Q: What does vdW-DF2 give for Ga3BNP3 (space group Cm, monoclinic)?
A: The unit cell volume is 270.3 Å³ and the number of atoms in the cell is 16.